{"formula": "CaBi2O4", "sg": "R-3m, no. 166", "xc": "r²SCAN+rVV10", "⟨q_Bader⟩(Ca) [e]": 1.65, "⟨q_Bader⟩(Bi) [e]": 1.74, "⟨q_Bader⟩(O) [e]": -1.28}
{"formula": "Ag2S (silver sulfide)", "sg": "P4/nmm, no. 129", "xc": "r²SCAN", "mean Ag Bader volume [Å³]": 22.0, "mean S Bader volume [Å³]": 23.7}
{"formula": "LaPt", "sg": "Cmcm", "xc": "phonons alone in r²SCAN, at 300 K", "mean free path of conduction electrons at 300 K with the r2SCAN meta-GGA [nm]": 6.5}
{"formula": "NdMgSn (110) surface", "sg": "I4/mmm, no. 139", "case": "Mg termination above NdSn", "xc": "r²SCAN", "work function [eV]": 3.5}
{"formula": "La2TeI2", "sg": "R-3m", "xc": "r²SCAN+rVV10", "reflectance at 450 nm [%]": 11, "reflectance at 550 nm [%]": 21, "reflectance at 633 nm [%]": 29, "reflectance at 650 nm [%]": 34}
{"formula": "LaRuAs2", "sg": "I4/mmm, no. 139", "xc": "r²SCAN", "nearest-neighbour Ru–As distance [Å]": 2.44, "minimum As–As interatomic distance [Å]": 2.94, "nearest-neighbour La–As distance [Å]": 3.06}
{"formula": "CsCuCo2Cl6", "sg": "C2/c", "xc": "r²SCAN+U+rVV10", "energy above hull (E_hull) [meV/atom]": 56, "mass per unit volume [g/cc]": 3.51}
{"formula": "GdB12H12", "sg": "Cc", "xc": "r²SCAN", "remark": "has imaginary modes", "frequency of the most unstable phonon mode [cm⁻¹]": -339, "highest lattice vibrational frequency [cm⁻¹]": 2674}
{"formula": "GeSe0.25S0.75", "sg": "Pnma, no. 62", "case": "chemically disordered alloy", "xc": "HSE06", "separation between the VBM and the conduction-band edge close to wave vector (0, 0.36, 0) [eV]": 1.61, "separation between the VBM and the conduction-band edge close to wave vector (0, 0.48, 0.09) [eV]": 1.67, "separation between the VBM and the conduction-band edge close to wave vector (0, 0.38, 0.22) [eV]": 1.71}
{"formula": "HfTiGe2O8", "sg": "C2/m, no. 12", "xc": "r²SCAN", "Hill-averaged shear modulus G_H [GPa]": 129.1, "Hill Young's modulus E_H [GPa]": 328.4, "Poisson's ratio (Hill)": 0.272, "longitudinal wave velocity of the polycrystalline aggregate [km s⁻¹]": 7.875, "polycrystalline transverse sound velocity [km s⁻¹]": 4.408}
{"formula": "MgFeAlO4", "sg": "P4_122, no. 91", "xc": "r²SCAN+U", "basal-plane hole effective mass [m0]": 11, "hole effective mass along c [m0]": 3.0}
{"formula": "Y(SH)S", "sg": "P21/m", "xc": "r²SCAN", "volume [A^3/atom]": 19}
{"formula": "blue gold (AuIn2)", "case": "(311) face, 9.9 Å thin film", "xc": "MGGAC", "work function [eV]": 4.5}
{"formula": "hexagonal CuScO2(10-10)/tetragonal CuPN2(110) junction", "xc": "r²SCAN+rVV10", "W_sep [J/m^2]": 1.63, "shortest interatomic distance across the interface [Å]": 1.61, "interface dipole [eV]": -0.94}
{"formula": "θ-alumina", "case": "Li interstitial defect (Li_i), in the growth regime where the defect forms most readily", "xc": "r²SCAN with HSE06 band edges", "remark": "further charges may be stable", "energy of defect formation with the Fermi level at the gap centre [eV]": 1.57}
{"formula": "chalcopyrite CuGaS2", "sg": "I-42d", "xc": "RPBE", "isotropic shear modulus [GPa]": 34.5, "polycrystalline Young's modulus E [GPa]": 88.1, "aggregate Poisson's ratio": 0.278, "elastic constant C11 [GPa]": 94.5, "elastic constant C12 [GPa]": 51.0, "elastic constant C13 [GPa]": 52.1}
{"formula": "Ti3Fe2In", "sg": "P4/mmm, no. 123", "xc": "HSE06", "DOS near E_F (about ±0.4 eV) [states/eV per atom]": 0.410}
{"formula": "ScCdPd4", "sg": "F-43m", "case": "on the lattice of ScCdNi4", "xc": "PBEsol", "wavenumber of the lowest-lying optical phonon at the Brillouin zone centre (negative if imaginary) [cm⁻¹]": -82.77}
{"formula": "K3TaO4", "sg": "Fmm2, no. 42", "xc": "HSE06", "computed minimum vertical gap between the valence and conduction bands [eV]": 5.71, "bandgap calculated with spin–orbit coupling (SOC) [eV]": 5.59, "computed lowest direct bandgap including spin-orbit interaction [eV]": 5.71}
{"formula": "NiB12H12", "sg": "C2/c, no. 15", "xc": "r²SCAN+rVV10", "Ni local moment [μB]": 1.47}
{"formula": "Mo12NiAl3", "sg": "Pmmm, no. 47", "xc": "r²SCAN", "electric field gradient (EFG) V_zz at nickel nuclei [×10²¹ V/m²]": -1.24, "EFG asymmetry parameter η at the Ni site": 0.68, "abs(C_Q) for Ni [MHz]": 4.86, "highest NQR transition frequency for Ni [MHz]": 2.61}
{"formula": "V4GaC2As", "sg": "P-6m2", "xc": "r²SCAN", "Re ε_r at 633 nm wavelength": 6.2, "dielectric loss factor ε″ at 633 nm wavelength": 19}
{"formula": "AuSe2O5", "sg": "C2/c, no. 15", "xc": "r²SCAN+rVV10", "first moment of the normalized gold partial phonon density of states [cm⁻¹]": 102, "first moment of the normalized selenium partial phonon density of states [cm⁻¹]": 248, "first moment of the normalized oxygen partial phonon density of states [cm⁻¹]": 415}
{"formula": "PdTe4", "sg": "Pmna, no. 53", "xc": "r²SCAN+rVV10", "bulk elastic modulus [GPa]": 41}
{"formula": "Sc2Se3 (scandium(III) selenide)", "sg": "C2/m, no. 12", "case": "Sc vacancy (V_Sc), Wyckoff position 2d (0, 0.5, 0.5)", "xc": "r²SCAN with HSE06 band edges", "ε(+1/−1) − E_v [eV]": 0.19, "E_c − ε(+1/−1) [eV]": 1.21, "ε(−1/−3) − E_v [eV]": 0.27, "E_c − ε(−1/−3) [eV]": 1.13}
{"formula": "Cr4ZnGaC2", "sg": "P-6m2, no. 187", "xc": "r²SCAN", "interband imaginary permittivity ε″ at 3 eV": 13, "interband imaginary permittivity ε″ at 5 eV": 13}
{"formula": "TiNi4", "sg": "I4/m", "case": "(110) surface, 7.9 Å film", "xc": "LDA", "work function [eV]": 4.7}
{"formula": "CdCuTiSe4", "sg": "I-4", "xc": "r²SCAN", "volume [A^3/atom]": 26}
{"formula": "Sr2GaNbO6", "sg": "C2/m, no. 12", "case": "300 K", "xc": "r²SCAN", "frequency ω at which the normalized cumulative κ_L reaches 50% [cm⁻¹]": 121, "frequency ω at which the normalized cumulative κ_L reaches 90% [cm⁻¹]": 344}
{"formula": "BaAl2In2O7", "sg": "P6_3/m, no. 176", "case": "under 4.5 GPa pressure", "xc": "HSE06", "volume [A^3/atom]": 14}
{"formula": "Rb2PaF7", "sg": "C2/c, no. 15", "xc": "r²SCAN", "electric field gradient (EFG) V_zz at rubidium nuclei [×10²¹ V/m²]": -2.57, "EFG asymmetry parameter η at the Rb site": 0.91, "abs(C_Q) for Rb [MHz]": 8.31, "highest NQR transition frequency for Rb [MHz]": 4.69, "electric field gradient (EFG) V_zz at protactinium nuclei [×10²¹ V/m²]": 48.5, "EFG asymmetry parameter η at the Pa site": 0.39}
{"formula": "ordered Cd0.5Zn0.5O", "sg": "P3m1, no. 156", "xc": "PBEsol", "volume [A^3/atom]": 14}